| crystal | symmetry | case | method | result |
|---|---|---|---|---|
| half-Heusler LiAlSi | - | - | DFT (r2SCAN) | ΔE$_{f}$ -0.10 eV atom⁻¹ |
| Zn$_{5}$Ga intermetallic | Cmmm | - | DFT (r2SCAN) | ΔE$_{f}$ 0.05 eV atom⁻¹ |
| TiSiC$_{2}$ | P3m1 | ε_[11-20] = +2.25%, uniaxial | DFT (PBEsol) | bulk elastic modulus 169 GPa |
| lanthanum rhodium hydride (LaRh$_{4}$H$_{6}$) | P-6m2 | - | DFT (r2SCAN) | volume 10.0 Å3/atom |